DFT results

CoRh6Ir5 (#71) by r2SCAN meta-GGA => E_form 0.00 eV atom⁻¹
Ca2PO3N (Pnma), electrons by r2SCAN + spin-orbit coupling => peak τ-scaled power factor σS²/τ at room temperature under the constraint abs(S) ≥ 100 μV K⁻¹ 3.2 ×10¹⁰ W/(m K² s)
SrLaYAg (P4mm) by optPBE-vdW => frequency of the lowest Γ-point optical mode (negative values denote imaginary frequencies) 61.59 1/cm
Cd6FeO8 (#139) by r2SCAN + spin-orbit coupling => spin magnetization 0.23 T
CaAl4S7 (#31), Mg_Al defect, crystallographic site 4b, atomic coordinates (0.25, 0.84, 0.73) by HSE06 hybrid DFT (remark: further charges may be stable) => (+/-) CTL above the VBM 0.83 eV, (+/-) CTL below the CBM 3.69 eV
Sr4SnPbS6 (#5) by r2SCAN meta-GGA => volume 27.1 Å³ per atom
Au2Ga2Sb (P63/mmc) by r2SCAN meta-GGA => DOS at EF with SOC 0.34 per eV per atom
CaIrO3-type MgGeO3, -1% equibiaxial strain in (001) by LAK => electron effective mass 0.32 m_0
chalcopyrite AgGaS2 (I-42d), -3% biaxial strain in the (001) plane by HSE06 hybrid DFT => calculated lowest direct bandgap 2.252 eV; vs measured: unstrained AgGaS2 (chalcopyrite, I-42d): band gap 2.7 eV (298 K)
La2PdSe3 (#62) by Boltzmann equation in r2SCAN+rVV10 => wave-like tunneling fraction of the lattice thermal conductivity at room temperature from the Boltzmann transport equation with r2SCAN 29.00 %, anisotropy factor κ_lat(max)/κ_lat(min) at room temperature from the BTE with the r2SCAN meta-GGA 1.74, lattice thermal conductivity along the least conductive direction at room temperature (BTE, r2SCAN) 0.59 W/m·K, r2SCAN Boltzmann-equation mean phonon linewidth relative to frequency at room temperature 5.10 %, κl,avg (300 K, phonon BTE, r2SCAN) 0.73 W/m·K
In4Te3 (#166) by HSE06 hybrid DFT => density of states within about 0.2 eV of the Fermi energy 0.408 states/eV per atom
α-UB2C by r2SCAN meta-GGA => stiffness coefficient c11 378 GPa, stiffness coefficient c12 103 GPa, stiffness coefficient c13 52.7 GPa, stiffness coefficient c22 339 GPa, stiffness coefficient c23 51.2 GPa, stiffness coefficient c33 528 GPa